Q: What does r2SCAN give for the (10$\bar{1}$0) CaZn$_2$F$_6$ surface [#162] (half a plane of CaF$_2$ termination above Zn)?
A: The calculated surface band gap is 5.18 eV.

Q: What does r2SCAN+rVV10 give for the (110) surface of PbSe2 [C2/m] (ending in Se over Pb)?
A: The calculated surface band gap is 0.00 eV.

Q: What does r2SCAN+rVV10 give for the (001) C$_6$H$_6$CuN$_8$O$_4$ surface [#14] (N (out of ON$_2$) termination above N, CH, ON (out of ON$_2$) and N)?
A: The calculated surface band gap is 0.67 eV.

Q: What does r2SCAN give for the (001) surface of AuPO4 [C2/c] (ending in half a plane of Au over O)?
A: The calculated surface band gap is 0.67 eV.

Task: estimate the r2SCAN result for the (11$\bar{2}$0) GaRuF$_6$ surface [#148] (2 F termination above F).
Answer: calculated surface band gap 0.88 eV